With PET-MAD-S 1.6+D3(BJ) (machine-learned potential), we obtain for BiSbS$_{3}$ [No. 12] a cell volume (20 atoms) of 504.4 Å³. With WC, we obtain for In$_{2}$AlGaSe$_{4}$ [No. 121] a cell volume of 404.3 Å³ and a number of atoms in the cell of 16. Calculations on SrRh2Ga2 [I4/mmm] with DFT (PBEsol) yield a cell volume (Z = 2) of 187.8 Å³. Calculations on MoPt2-type CrNi$_{2}$ with PET-OMat-S (machine-learned potential) yield a cell volume (Z = 2) of 65.21 Å³. Calculations on LuPtP [No. 187] with r2SCAN meta-GGA yield a cell volume of 54.51 Å³ and a number of formula units Z of 1. With PET-OMat-S (machine-learned potential), we obtain for Mg$_{4}$Hf$_{4}$SbAs$_{3}$ [No. 38] a cell volume of 506.5 Å³, a number of formula units Z of 2 and a volume per atom of 21.10 Å³. With r2SCAN meta-GGA, we obtain for CdCN$_{2}$ [No. 166] a cell volume (hexagonal axes, Z = 3) of 159.7 Å³. With r2SCAN meta-GGA, we obtain for HfZr$_{3}$Pd$_{2}$ [No. 99] a cell volume of 118.9 Å³, a number of formula units Z of 1 and a volume per atom of 19.82 Å³.